[r2SCAN+rVV10 shifted to the HSE06 gap] K2BrCl8 in #2: calculated offset of the absorption onset above the band gap = 0.02 eV, lowest photon energy with direct absorption coefficient α_dir ≥ 10 μm⁻¹ = 0.94 eV, ideal solar conversion efficiency of a 0.5 micron thick PV cell without phonon-assisted absorption = 27.0 %
[HSE06 hybrid DFT] BaIr2GaP in I4mm: calculated band gap in the presence of spin-orbit coupling = 0.00 eV
[HSE06 hybrid DFT] HfSiO4 in #141, (P_Si–F_O) defect complex (remark: some electrons of F_O–P_Si(-6) may be the host's own; F_O–P_Si(-6) may not be converged; the host may rearrange around F_O–P_Si(-6); shallow levels aren't counted): lowest stable charge state = -6 e
[r2SCAN meta-GGA] PdAgSn in #129: heat of formation = -0.21 eV/atom
[r2SCAN+rVV10] SrI2 in #62: I 5p electron count per atom (filled states) = 5.7, barycentre of the filled part of the I 5p band referenced to the valence band edge Ev = -1.27 eV
[HSE06 hybrid DFT] TlGa2I3 in #139: calculated smallest direct gap = 2.12 eV, calculated band gap in the presence of spin-orbit coupling = 1.96 eV, calculated spin-orbit-corrected direct band-gap energy = 1.96 eV
[r2SCAN meta-GGA] LaY6Ni3 in Cmc21: magnetization = 0.018 T, spin polarization P at the Fermi energy = -6 %
[r2SCAN+rVV10] Y3GaTe2 in #12: heat of formation = -1.34 eV/atom
[r2SCAN+rVV10] Rb2PaCl7 in #15: energy above the ground-state hull = 13 meV atom⁻¹, crystal binding energy relative to isolated atoms = 4.04 eV/atom, mass density = 3.78 g/cm3, formation energy per atom including spin-orbit coupling = -2.277 eV/atom
[r2SCAN meta-GGA] Ruddlesden-Popper BaLa2Fe2O7: largest atom-resolved magnetic moment = 3.72 μ_B, magnetization = 0.00 T, energy change from FM to the most stable non-FM ordering = -339 meV per magnetic atom
[r2SCAN+rVV10] Sc4As3 in I4/mmm, (114) surface: specific surface energy = 1.19 J/m²
[r2SCAN+rVV10 with HSE06 band edges] CsAgHfTe3 in #11, Te_i, at the chemical potential limit most favorable to the defect (remark: further charges may be stable): ΔEf(q = 0) with the Fermi energy at the VBM = 0.98 eV, ΔEf(q = -1) with the Fermi energy at the VBM = 1.88 eV, ΔEf(q = -2) with the Fermi energy at the VBM = 3.42 eV
[WC] La2CrRu3P4 in P-4m2: density of states N(E) averaged over approximately EF ± 0.2 eV = 0.682 states/eV per atom, spin polarization around the Fermi energy = -9.50 %, highest spin moment of any atom = 2.205 μ_B
[r2SCAN+U] NiSc2O5 in #12: total magnetic moment per atom = 0.00 μ_B/atom
[r2SCAN+U] rutile-type CrO2: minimum chromium–oxygen bond distance d_min = 1.89 angstrom
[DD-r2SCANH] pyrite-type OsS2 in #205, r2SCAN-optimized structure (remark: without spin–orbit coupling, which may invert its bands): calculated bandgap energy = 0.51 eV; vs expt.: optical gap 2.0 eV (298 K)
[r2SCAN+rVV10] BaTm2Te4 in Pnma (remark: 4f levels left out): energy above the ground-state hull = 0.0 meV atom⁻¹, mass density = 6.83 g/cm3, formation energy per atom including spin-orbit coupling = -1.798 eV/atom
[r2SCAN meta-GGA] LaIn2(101) in #74, terminated by 2 In, with La beneath: direction-averaged surface stress (tensile positive) = 1.4 N/m
[r2SCAN with HSE06 band edges] Y3CuGeS7 in P63, Mn on Cu's site, in the growth that favours it most (remark: further charges may be stable): ΔEf(q = 0) with the Fermi energy at the VBM = 1.70 eV, ΔEf(q = -1) with the Fermi energy at the VBM = 4.09 eV, ΔEf(q = -2) with the Fermi energy at the VBM = 6.99 eV
[r2SCAN with HSE06 band edges] MgHf2O5 in #63, H_i, at the chemical potential limit most favorable to the defect: defect formation enthalpy with the Fermi energy at midgap = 0.92 eV
[r2SCAN meta-GGA] Hf3InB in #221: ε″ (interband, 0.5 eV) = 0.06, ε″ (interband, 0.75 eV) = 0.38, ε″ (interband, 1 eV) = 2.6, ε″ (interband, 1.25 eV) = 7.0, ε″ (interband, 1.5 eV) = 10, ε″ (interband, 2 eV) = 18
[r2SCAN meta-GGA] LaSbO4 in #14, 300 K: third- to second-order force ratio F3/F2 in percent at classical thermal displacements = 14, four-phonon scattering as a percentage of all scattering of heat-carrying phonons = 7, tunnelling contribution as a percentage of thermal conductivity = 11
[r2SCAN+rVV10] InTi3Se6 in #164: centre of gravity of the occupied Se 4p states with respect to the Fermi energy = -3.29 eV
[r2SCAN meta-GGA] La2YO4 in #227: second-highest principal plasma energy divided by the highest = 1, flat-surface solar absorptance = 82 %, daylight transmittance at a film thickness of 10 nm = 79 %, −ε1/ε2 at 633 nm = 0.00, power reflection coefficient at 633 nm = 14 %, polarization contrast in reflectance at 633 nm = 0 points
[r2SCAN meta-GGA] AgAu4Sn in #12: elastic modulus c44 = 17.2 GPa, elastic modulus c55 = 12.9 GPa, elastic modulus c66 = 21.7 GPa, elastic modulus c15 = 5.6 GPa, elastic modulus c25 = -1.2 GPa, elastic modulus c35 = -10.3 GPa
[PET-OMat-S (machine-learned potential)] M-GdNbO4, -1% axial strain in the [010] direction: energy difference ΔE with respect to the unstrained lattice = 0.598 meV atom⁻¹, uniaxial stress σ (positive in tension) = -1.541 GPa
[r2SCAN meta-GGA] BaRu2Ga2B(001) in #123: specific surface energy = 0.94 J/m²
[r2SCAN meta-GGA] Zr6Fe2In in Immm: heat of formation = -0.06 eV/atom
[r2SCAN with spin–orbit coupling] PbMgTeO6 in #163: energy separation of the spin-split valence bands = 0.00 meV, k-linear spin-splitting coefficient of the valence band = 0.00 eV Å, CB spin splitting = 0.00 meV, spin-splitting parameter α of the conduction band = 0.00 eV Å
[r2SCAN meta-GGA] Ga2Al2GeO8 in C2/m: specific heat at constant volume at 298 K = 0.561 J/(g K)
[r2SCAN+rVV10] TiS2 (0001) (P-3m1) grown on InSe (0001) (P-6m2): ideal work of separation (W_sep) = 0.243 J/m², d_min (film–substrate) = 3.45 angstrom, interface dipole potential = 0.432 eV
[r2SCAN+rVV10] CuNiS4 in C2/c: total magnetic moment per atom = 0.14 μ_B/atom